{"compound": "Pt2HgIn3", "space_group": "Pn-3m", "method": "Meep, on r2SCAN+rVV10", "photomask dense-line image contrast [%]": 95.2, "mask-induced best-focus difference between two pitches [nm]": 11.0}
{"compound": "beta-AlCo", "method": "Meep, on r2SCAN", "photomask dense-line image contrast [%]": 98.0, "mask-induced best-focus difference between two pitches [nm]": 6.1}